Simulation summary

crystal	space group	theory	remark	result
orthorhombic CdBeS2	Pna21, orthorhombic	HSE06 hybrid DFT	-	conventional cell volume 304.8 Å³; number of atoms in the cell 16
hexagonal TmHg3	P63/mmc, hexagonal	r2SCAN meta-GGA	-	conventional cell volume (Z = 2) 181.4 Å³
CsRb2BiF6	Pmmm	HSE06 hybrid DFT	-	conventional cell volume (Z = 1) 208.0 Å³
rhombohedral Ta2CAs	R3m, rhombohedral	TPSS	-	conventional cell volume (hexagonal axes) 170.3 Å³; number of atoms in the cell 12
B20 NiSi	P213, cubic	DFT (PBEsol)	-	conventional cell volume (Z = 4) 89.22 Å³
rhombohedral ScAlO3	R3c, rhombohedral	SevenNet-l3i5 (machine-learned potential)	-	conventional cell volume (hexagonal axes) 301.5 Å³; number of formula units Z 6; volume per atom 10.05 Å³
orthorhombic Sc2PSe	Pmmn, orthorhombic	DFT (PBEsol)	-	conventional cell volume 151.3 Å³; number of formula units Z 2
InGa2Al2N5	I-4m2	MS-B86bl	-	conventional cell volume 238.5 Å³; number of formula units Z 2
tetragonal Hf2SiAs2Te	P-4m2, tetragonal	r2SCAN meta-GGA	-	conventional cell volume 119.5 Å³; number of atoms in the cell 6; volume per atom 19.91 Å³
triclinic Bi2WTe5	P-1, triclinic	r²SCAN+rVV10	-	conventional cell volume (32 atoms) 1033 Å³
monoclinic SnIBr	P21/c, monoclinic	rev-vdW-DF2	-	conventional cell volume (12 atoms) 417.2 Å³; volume per atom 34.77 Å³
Ta8Sn	I4/mmm	r2SCAN meta-GGA	-	conventional cell volume (18 atoms) 331.7 Å³; volume per atom 18.43 Å³
trigonal Ge2SnS2Te	P3m1, trigonal	r2SCAN meta-GGA	doubtful: it relaxed to a cell whose proportions differ from the given one's by over 8%	conventional cell volume (6 atoms) 150.4 Å³
Sc4B3Bi	Cm	r2SCAN meta-GGA	-	conventional cell volume (32 atoms) 545.9 Å³; volume per atom 17.06 Å³
monoclinic WTeO6	P21, monoclinic	MACE-MPA-0 (machine-learned potential)	doubtful	conventional cell volume (16 atoms) 218.5 Å³
AuCu	Pmmn	DFT (PBEsol)	-	conventional cell volume 58.19 Å³; number of atoms in the cell 4; volume per atom 14.55 Å³
monoclinic GdO2	C2/m, monoclinic	HISS	-	conventional cell volume 160.6 Å³; number of atoms in the cell 12
AlCu	P63/mmc	DFT (PBE)	-	conventional cell volume 62.44 Å³; number of atoms in the cell 4
orthorhombic La2Ni2Ge	Immm, orthorhombic	r2SCAN meta-GGA	-	conventional cell volume (10 atoms) 201.8 Å³
orthorhombic CaCd3O2S2	Pmm2, orthorhombic	HSE06 hybrid DFT	-	conventional cell volume (8 atoms) 143.5 Å³
tetragonal ScAgGa2	P4/mmm, tetragonal	r2SCAN meta-GGA	-	conventional cell volume 70.00 Å³; number of formula units Z 1
CdCl2-type NiCl2	-	DFT (PBE)	-	conventional cell volume (hexagonal axes, Z = 3) 212.2 Å³; volume per atom 23.58 Å³
orthorhombic Mn3Pb2	Ibam, orthorhombic	r2SCAN meta-GGA	-	conventional cell volume 430.0 Å³; number of formula units Z 4
MgZnO2	I41/amd	r2SCAN meta-GGA	-	conventional cell volume (16 atoms) 152.2 Å³; volume per atom 9.509 Å³
trigonal Al2MoO6	P-31m, trigonal	PET-OMat-S+D3(BJ) (machine-learned potential)	-	conventional cell volume 84.56 Å³; number of formula units Z 1
LiYS2	I41/amd	DFT-LDA	-	conventional cell volume 307.7 Å³; number of formula units Z 4
Mg4Zn3CdS8	C2	HSE06 hybrid DFT	-	conventional cell volume 702.0 Å³; number of atoms in the cell 32; volume per atom 21.94 Å³
cubic Ba2TiSnO6	Fm-3m, cubic	DFT (PBEsol)	-	conventional cell volume 535.6 Å³; number of formula units Z 4; volume per atom 13.39 Å³
In3GaSb4	I-42m	DFT (PBEsol)	-	conventional cell volume 1057 Å³; number of formula units Z 4
tetragonal Mg3ZnO4	I4/mmm, tetragonal	vdW-DF	-	conventional cell volume 162.0 Å³; number of formula units Z 2
monoclinic ScTiTa2O8	P2, monoclinic	DFT (PBEsol)	-	conventional cell volume 135.9 Å³; number of formula units Z 1; volume per atom 11.32 Å³
trigonal Yb2Ta4C5	P-3m1, trigonal	r2SCAN meta-GGA	-	conventional cell volume 146.5 Å³; number of atoms in the cell 11